Simulation summary

CuRu$_{4}$ (space group I4/m), +5.4% shear deformation between [100] and [001] by PBEsol+DMFT → Sommerfeld parameter γ 18.050 mJ/(mol K²)
Ti$_{8}$C$_{2}$N (space group C2/m), (001) face, 13.4 Å slab by PBEsol+DMFT → Sommerfeld parameter γ 27.73 mJ/(mol K²)
Cr$_{6}$Ta$_{7}$ (space group R$\bar{3}$m) by PBEsol+DMFT → Sommerfeld parameter γ 34.37 mJ/(mol K²)
PtV2S6 (space group C2/m) by PBEsol+DMFT → Sommerfeld parameter γ 5.067 mJ/(mol K²)
Cu$_{3}$FeTa$_{4}$ (space group Pmmm) by PBEsol+DMFT → Sommerfeld parameter γ 21.752 mJ/(mol K²)
VS2 (space group P-3m1), on the lattice of SeS2 by PBEsol+DMFT → Sommerfeld parameter γ 44.67 mJ/(mol K²)
MoTa$_{3}$ (space group Fm$\bar{3}$m), (110) face, 4.6 Å slab by PBEsol+DMFT → Sommerfeld parameter γ 14.840 mJ/(mol K²)
InRh$_{2}$P (space group Pmmn) by PBEsol+DMFT → Sommerfeld parameter γ 2.764 mJ/(mol K²)
CoFe$_{4}$As$_{4}$ (space group I4/m) by PBEsol+DMFT → Sommerfeld parameter γ 28.584 mJ/(mol K²)
CoFeLaP$_{2}$ (space group I$\bar{4}$m2) by PBEsol+DMFT → Sommerfeld parameter γ 7.180 mJ/(mol K²)
WCoGe (space group P63mc) by PBEsol+DMFT → Sommerfeld parameter γ 7.569 mJ/(mol K²)
LaNiAs (space group P63/mmc), on the lattice of LaNiSb by PBEsol+DMFT → Sommerfeld parameter γ 3.063 mJ/(mol K²)